DFT results

According to GGA-PBEsol, Al2NP (No. 8) has a volume of the conventional unit cell of 234.7 Å³ and a number of atoms in the cell of 16.

According to r²SCAN, MgZr2Sn (P4/mmm) has a volume of the conventional unit cell of 86.94 Å³, a number of atoms in the cell of 4 and a volume per atom of 21.73 Å³.

At the r2SCAN+rVV10 level, RbTl2InCl4 (rubidium thallium indium chloride) (No. 10) shows a volume of the conventional unit cell (8 atoms) of 261.7 Å³.

According to r²SCAN, Ca3Bi2O (calcium bismuth oxide) (No. 55) has a volume of the conventional unit cell of 645.1 Å³, a number of formula units Z of 4 and a volume per atom of 26.88 Å³.

At the GGA-PBEsol level, LaLuCu2O2S2 (P4mm) shows a volume of the conventional unit cell (8 atoms) of 121.4 Å³.

According to OFR2, LiTiNO (No. 59) has a volume of the conventional unit cell (8 atoms) of 71.99 Å³.

According to PET-MAD-S 1.6+D3(BJ) (machine-learned potential), SiGeS4 (P21) has a volume of the conventional unit cell of 284.4 Å³ and a number of formula units Z of 2.

At the MACE-MPA-0+D3(BJ) (machine-learned potential) level, In2TeO6 (No. 64) shows a volume of the conventional unit cell of 444.4 Å³ and a number of formula units Z of 4.

At the PET-MAD-S 1.6 (machine-learned potential) level, L10 TiGa (No. 123) shows a volume of the conventional unit cell of 30.97 Å³ and a number of formula units Z of 1.

At the r²SCAN level, CaFe2Al8Si2 (calcium iron aluminum silicide) (No. 63) shows a volume of the conventional unit cell (52 atoms) of 770.1 Å³ and a volume per atom of 14.81 Å³.

At the EAM (force field) level, Fe4Co3Pt intermetallic (No. 229) shows a volume of the conventional unit cell (16 atoms) of 182.6 Å³ and a volume per atom of 11.41 Å³.

According to GGA-PBEsol, ThNbAsH (P4/nmm) has a volume of the conventional unit cell (Z = 2) of 137.0 Å³.

At the PET-MAD-S 1.6 (machine-learned potential) level, YInSc4N6 (yttrium indium scandium nitride) (No. 65) shows a volume of the conventional unit cell (Z = 2) of 291.7 Å³ and a volume per atom of 12.15 Å³.

At the HSE level, CuBSSe (No. 9) shows a volume of the conventional unit cell of 248.1 Å³ and a number of atoms in the cell of 16.

At the r²SCAN level, Ba3SrPb2Ti2O12 (No. 148) shows a volume of the conventional unit cell (hexagonal axes) of 1673 Å³ and a number of formula units Z of 6.

According to r²SCAN, Ba2SrTeO6 (No. 148) has a volume of the conventional unit cell (hexagonal axes) of 477.3 Å³ and a number of atoms in the cell of 30.